DFT results

Calculations on TaNbC in P3m1, No. 156 with DFT (r2SCAN) yield a unit cell volume (Z = 1) of 41.93 Å³.
With DFT (PBEsol), we obtain for TiNb2AlC2 in P63/mmc a unit cell volume of 154.0 Å³, a number of atoms in the cell of 12 and a volume per atom of 12.83 Å³.
Calculations on Li7AgCo8C32O32 in R3m, No. 160 with DFT (r2SCAN) yield a unit cell volume (hexagonal axes) of 4133 Å³ and a number of formula units Z of 3.
With DFT (PBEsol), we obtain for Cd5Hg2S6Se in Imm2, No. 44 a conventional cell volume of 709.8 Å³ and a number of formula units Z of 2.
Calculations on CaHf2Pt3 in P4/mmm with DFT (r2SCAN) yield a conventional cell volume of 117.7 Å³ and a number of atoms in the cell of 6.
Calculations on Nb2V4O9 in P-1, No. 2 with r2SCAN+U yield a unit cell volume (30 atoms) of 328.8 Å³.
Calculations on HgPb3S3Se in Pmmm, No. 47 with PET-OMAD-S (machine-learned potential) yield a cell volume (8 atoms) of 200.0 Å³ and a volume per atom of 25.01 Å³.
With r2SCAN+rVV10, we obtain for KSnAs in P6_3mc, No. 186 a unit-cell volume of 185.9 Å³, a number of atoms in the cell of 6 and a volume per atom of 30.99 Å³.
With r2SCAN+D4, we obtain for RhPo3 in Pnma a unit cell volume (Z = 4) of 471.8 Å³.
Calculations on half-Heusler ZrIrAs in F-43m, No. 216 with DFT (PBEsol) yield a unit cell volume of 225.6 Å³, a number of formula units Z of 4 and a volume per atom of 18.80 Å³.
With r2SCAN0, we obtain for kieserite-type FeSO4·H2O a cell volume of 362.9 Å³ and a number of atoms in the cell of 36.
With vdW-DF-cx, we obtain for pyrite FeS2 a volume of the conventional unit cell (12 atoms) of 153.5 Å³.